Calculated properties

At the DFT-r2SCAN level, CuK$_2$IO$_6$ (Fm-3m, #225) shows a crystallographic density D$_x$ of 4.94 g/cm3, a cohesion energy of 3.21 eV atom⁻¹ and a DOS at E$_F$ of 0.43 per eV per atom.
At the DFT-PBEsol level, Hf2Li (I4/mmm) shows a crystallographic density D$_x$ of 9.896 g/cm3, a mean nearest-neighbour distance of 3.003 Å, an a-axis lattice constant of 3.138 Å, a lattice parameter c of 12.41 Å and an average distance from the Li site to its 12 nearest neighbors of 3.088 Å.
At the DFT-PBE level, FeMn$_3$B$_4$ (Pm, #6) shows a volume of 8.3 Å^3/atom.
At the DFT-HSE06 level, RaNaSeF (R-3m, #166) shows a calculated VBM–CBM gap of 3.40 eV.
At the PBE+D3 level, a free-standing 2D crystal of Sb$_2$OTe$_2$ (C2/m, #12) (2 layers) shows a cleavage energy E$_{cl}$ of 0.42 J/m^2.
At the PBEsol+DMFT at 600 K with a fixed double counting level, Ir$_2$MnZr (Fm-3m, #225) (double counting: fixed, kelvin: 600) shows a DMFT magnetic-ion character of the band-edge states (lesser of the two edge values, 0 if there is no gap or a broad band defines it) of 0.0 %.
At the r²SCAN+rVV10 level, BaBr$_2$ (P-3m1, #164) shows an enthalpy of formation of -2.40 eV atom⁻¹. Experiment gives BaBr2 (Pnma) a formation enthalpy of -755 kJ/mol (298 K).
At the PET-MAD-S 1.6 (machine-learned potential) level, AlRuTaTi (P4mm, #99) shows a C44 of 77.14 GPa, a Poisson's ratio (Voigt–Reuss–Hill average) of 0.322, a longitudinal sound speed in the polycrystalline material of 4.934 km s⁻¹, a polycrystalline transverse sound velocity of 2.527 km s⁻¹ and a Debye characteristic temperature from elastic data of 336.9 K.